Calculated properties

Within DFT-PBEsol, zinc-blende ZnSe in F-43m is found to have a volume of the conventional unit cell of 179.6 Å³, a number of formula units Z of 4 and a volume per atom of 22.45 Å³. MoPdTi2 in Fm-3m was studied in DFT-r2SCAN, where its volume of the conventional unit cell equals 245.9 Å³ and its number of atoms in the cell equals 16. P4Pb3 in P-43m was studied in DFT-r2SCAN, where its volume of the conventional unit cell equals 193.3 Å³ and its number of formula units Z equals 1. Within DFT-r2SCAN, Mg3Pt3Zn2 in Immm is found to have a volume of the conventional unit cell of 242.8 Å³, a number of atoms in the cell of 16 and a volume per atom of 15.17 Å³. Within WC, HfWO5 in Pmma is found to have a volume of the conventional unit cell of 175.1 Å³, a number of formula units Z of 2 and a volume per atom of 12.51 Å³. MnTi4 in I4/m was studied in DFT-r2SCAN, where its volume of the conventional unit cell equals 155.9 Å³ and its number of atoms in the cell equals 10. Within PET-OMAD-S (machine-learned potential), HNa in Fm-3m is found to have a volume of the conventional unit cell of 110.3 Å³ and a number of formula units Z of 4. FeO4SnZn in P4_122 was studied in r2SCAN+U, where its volume of the conventional unit cell equals 332.6 Å³, its number of atoms in the cell equals 28 and its volume per atom equals 11.88 Å³. Within DFT-r2SCAN, Au2NiSn in R3m is found to have a volume of the conventional unit cell (hexagonal axes, Z = 3) of 220.4 Å³ and a volume per atom of 18.37 Å³. Within PBE+D3(BJ), BiSbTe3 in R3m is found to have a volume of the conventional unit cell (hexagonal axes) of 488.4 Å³ and a number of atoms in the cell of 15. CaF4Sr in Pnma was studied in DFT-r2SCAN, where its volume of the conventional unit cell (24 atoms) equals 319.4 Å³. AsP2S3Y6 in C2/m was studied in DFT-r2SCAN, where its volume of the conventional unit cell equals 536.6 Å³, its number of atoms in the cell equals 24 and its volume per atom equals 22.36 Å³. AlF6Y in Fm-3m was studied in SevenNet-0 (machine-learned potential), where its volume of the conventional unit cell equals 519.7 Å³, its number of formula units Z equals 4 and its volume per atom equals 16.24 Å³. Within DFT-r2SCAN, BaSrPb2O6 in Pmn21 is found to have a volume of the conventional unit cell of 306.2 Å³ and a number of atoms in the cell of 20. HgNbO3 in I4_1/amd was studied in r2SCAN+rVV10, where its volume of the conventional unit cell equals 599.6 Å³ and its number of atoms in the cell equals 40. Bi5LaO9 in Cm was studied in r2SCAN+rVV10, where its volume of the conventional unit cell equals 495.9 Å³ and its number of atoms in the cell equals 30.